DFT results

CF4 (space group I-43m) / the Bethe-Salpeter equation for an X-ray absorption spectrum (on r2SCAN's bands) / cross-section at the first peak of the F K edge by the Bethe-Salpeter equation: 3.70 Mb